According to r2SCAN+rVV10 shifted to the HSE06 gap, RbCd3Cl7 [C2/m] has a refractive index at 589 nm in a direction 42° from the a axis of 1.84, a n(589 nm) at 31° from c of 1.90 and a n (E ∥ b, λ = 589 nm) of 1.92. According to r2SCAN+rVV10, CrPSe$_2$S$_2$ [C2/m] has a bulk modulus divided by modulus of rigidity of 1.58, a longitudinal wave velocity of 3.83 km/s, a shear sound velocity of 2.25 km/s, a Debye velocity of 2.49 km/s, a T$_D$ of 265 K and a minimum lattice contribution to the thermal conductivity of 0.59 W/(m K). According to r2SCAN+rVV10, C$_6$H$_4$O$_4$N$_2$·2H$_2$O [P$\bar{1}$] has an occupation n_2p per N atom of 3.4 and a band center ε_2p − E$_{VBM}$ of occupied N states of -3.72 eV. According to hybrid DFT (HSE06), the titanium niobium oxide Ti$_5$Nb$_2$O$_{14}$ [Cmmm] has a largest absolute integrated magnetization in any Ti atomic sphere of 0.63 μB. At the the study of a defect (r2SCAN, along one configuration coordinate) level, In on Ge's site in GaGeO3 [P-31m] shows a full width at half height of the defect luminescence band at 300 K of 0.65 eV and a HR factor of the defect of 14.4. According to DFT (PBEsol), the Ba-Mg-Ga-Sn compound BaMgGaSn$_2$ [I$\bar{4}$m2] has a lowest optical phonon frequency at Γ (imaginary shown as negative) of 42.22 1/cm, a basal-plane ρ$_e$-ph at 300 K of 81.97 micro-ohm cm, a c-axis electron-phonon resistivity at 300 K of 32.71 micro-ohm cm, a total EPC strength λ of 0.772 and an electronic mean free path ℓ at 300 K of 3.869 nm. At the DFT (r2SCAN) level, the Ca-Mg-Pb compound CaMgPb [Pnma] shows a Fermi-level density of states of 0.040 per eV per atom. According to r2SCAN with HSE06 band edges, N on S's site in Sc4SeS5 [C2/m] (site 4i at 0.34 0 0.67, in the growth that favours it most) has an energy of formation for net charge +1 with the electron chemical potential at the VBM of 1.35 eV and an energy of formation for net charge -1 with the electron chemical potential at the VBM of 2.48 eV. According to DFT (r2SCAN), InGeIrO$_6$ [P$\bar{3}$1c] has a bulk modulus B of 186 GPa. At the DFT (r2SCAN) level, CuNiZn2Ge [P2/c] (2 + 2 superlattice) shows a mass density of 7.772 g/cc, a mean nearest-neighbour (NN) spacing of 2.416 Å, a lattice constant a of 5.045 Å, a unit-cell edge length b of 8.034 Å, a lattice parameter c of 6.866 Å and a β (conventional cell) of 90.01 degrees. According to DFT (PBEsol), a substitutional Pt impurity at the Ir site (14-fold site) in Ru-Ir-Ni-Al compound RuIr$_2$NiAl$_4$ [P4mm] (1 of 8 replaced) has a mean density of states in a window of roughly ±0.4 eV centred on E$_F$ of 0.301 states/eV per atom. At the DFT (r2SCAN) level, the lutetium yttrium oxide Lu$_3$Y$_5$O$_{12}$ [P1] shows a bulk modulus B of 155 GPa. According to DFT (r2SCAN), the lithium thorium sulfide Li$_2$ThS$_3$ [C2/m] has an electron effective mass of 0.80 m0. According to hybrid DFT (HSE06), the sodium zinc rhodium oxide Na$_2$ZnRhO$_4$ [P2/m] has a calculated direct band gap of 0.98 eV. According to r2SCAN+rVV10, the (101) facet of indium tin antimonide InSn$_2$Sb [I$\bar{4}$2d] (remark: perhaps lowered by a distortion) has a surface energy σ of 0.61 J/m². According to hybrid DFT (HSE06), the silver mercury fluoride Ag$_4$HgF$_{12}$ [Immm] has a largest absolute integrated magnetization in any Ag atomic sphere of 0.73 μB and a largest absolute integrated magnetization in any F atomic sphere of 0.15 μB. At the r2SCAN + spin-orbit coupling level, holes in MoSBr [F-43m] (remark: The undoped crystal's own electrons and holes change the coefficient by 10 μV/K or more up to 10¹⁸ per cm³ at 600 K and up to 10²⁰ at 900 K, and the second set's often at heavier doping and lower temperature too. Those values, of which some even have their sign reversed, hang on the gap, and on giving electrons and holes the same relaxation time. r2SCAN usually makes a gap too narrow. HSE06 gives these bands a gap of 1.72 eV; The holes are so heavy that they may hop rather than move in bands, which the calculation assumes) shows a thermopower at 300 K for a doping level of 1e+18 cm⁻³ of 764 μV/K, a thermopower at 300 K for a doping level of 1e+19 cm⁻³ of 565 μV/K, a thermopower at 300 K for a doping level of 1e+20 cm⁻³ of 366 μV/K and a thermopower at 300 K for a doping level of 1e+21 cm⁻³ of 163 μV/K. At the DFT (r2SCAN) level, VNi12Cu3 [P4/mmm] shows an occupation n_3d per V atom of 3.9, an occupied V 3d band centre relative to E$_F$ of -2.79 eV, an occupation n_3d per Ni atom of 8.8, an occupied Ni 3d band centre relative to E$_F$ of -2.05 eV, an occupation n_3d per Cu atom of 9.7 and an occupied Cu 3d band centre relative to E$_F$ of -3.00 eV. At the PET-OMat-S (machine-learned potential) level, Sr2ScInTe4 [P2/m] (remark: without LO-TO splitting) shows a highest optical phonon frequency at Γ of 185 1/cm. According to r2SCAN+U, the sodium thallium neptunium bromide Na$_2$TlNpBr$_6$ [R3] has a first-neighbor distance r(Np–Br) of 2.92 Å, a first-neighbor distance r(Na–Br) of 2.93 Å and a first-neighbor distance r(Tl–Br) of 3.24 Å. At the r2SCAN + spin-orbit coupling level, the strontium tin telluride SrSn$_4$Te$_5$ [Immm] (remark: The undoped crystal's own electrons and holes change the coefficient by 10 μV/K or more up to 10¹⁸ per cm³ at 600 K and up to 10¹⁹ at 900 K, and the second set's often at heavier doping and lower temperature too. Those values hang on the gap, and on giving electrons and holes the same relaxation time. r2SCAN usually makes a gap too narrow. HSE06 gives these bands a gap of 0.48 eV) shows a relaxation-time-normalized electrical conductivity of the undoped crystal parallel to the c axis at 300 K of 0.00069 ×10¹⁸ per Ω m s, a relaxation-time-normalized electrical conductivity of the undoped crystal parallel to the c axis at 600 K of 0.055 ×10¹⁸ per Ω m s and a relaxation-time-normalized electrical conductivity of the undoped crystal parallel to the c axis at 900 K of 0.37 ×10¹⁸ per Ω m s. At the DFT (r2SCAN) level, the Mg-Zr-Ag compound Mg$_4$ZrAg$_5$ [P4/mmm] shows a fractional change in magnetic moment per fractional change in volume of 0.45 and a bulk modulus −V(∂P/∂V) of 76.6 GPa. At the hybrid DFT (HSE06) level, a substitutional P impurity at the Si site in La$_2$SiO$_4$Se [Pbcm] shows a (+/−) charge transition level above the VBM of 2.54 eV and a (+/−) charge transition level below the CBM of 1.21 eV. According to hybrid DFT (HSE06), Pr on Na's site in RbNa2BO3 [Pmmn] (remark: further charges may be stable; 4f levels left out) has a (2+/+) charge transition level above the VBM of 3.66 eV, a (2+/+) charge transition level below the CBM of 1.19 eV and a (+/0) charge transition level above the VBM of 4.69 eV. At the DFT (r2SCAN) level, the copper zinc silicide Cu$_3$ZnSi [R$\bar{3}$m] shows a first-neighbor distance r(Cu–Si) of 2.37 Å and a first-neighbor distance r(Cu–Zn) of 2.54 Å. According to BEEF-vdW, SnHgCu$_2$Te$_4$ [Ama2] has an E$_f$ of -0.11 eV per atom. According to DFT (r2SCAN), Sr2PtO4 [Pbam] has an electron effective mass along c of 0.96 m0, an electron m* (∥ a) of 2.1 m0 and a conduction-band effective mass along b of 7.4 m0. At the DFT (r2SCAN) level, ScTa6Sn6 [P6/mmm] shows a lightness (L*) of 76, a color coordinate a* of 2, a colour coordinate b* of 3 and a C*$_{ab}$ of 3. According to DFT (r2SCAN), the calcium nickel gallium arsenide Ca$_2$Ni$_4$GaAs$_3$ [P$\bar{4}$m2] has a main component V$_{zz}$ of the EFG tensor at Ca of -1.00 ×10²¹ V/m², a Ca-site field-gradient asymmetry parameter of 0.67, a magnitude of C$_Q$(Ca) of 0.987 MHz, a highest Ca NQR frequency of 0.201 MHz, a main component V$_{zz}$ of the EFG tensor at Ga of -7.81 ×10²¹ V/m² and a Ga-site field-gradient asymmetry parameter of 0.00. According to PBEsol+DMFT at 600 K with a fixed double counting, paramagnetic, YMgNi4 [F-43m] has a DMFT gap in the paramagnetic phase of 0.0 eV, a correlation-induced mass enhancement calculated with DMFT of 1.49, an electronic specific heat coefficient γ per formula unit from dynamical mean-field theory of 14.2 mJ/(mol K²), a largest equal-time local moment along one axis in DMFT of 0.99 μB and a largest PM-state long-lived site magnetic moment along one axis calculated with DMFT of 0.10 μB. According to hybrid DFT (HSE06), the yttrium silver fluoride YAgF$_4$ [Pnma] has a calculated band gap E$_g$ of 4.39 eV. According to DFT (r2SCAN), the Gd-Sn compound GdSn$_2$ [Cmcm] has a nearest-neighbour spacing d(Sn–Sn) of 2.96 Å and a first-neighbor distance r(Gd–Sn) of 3.18 Å.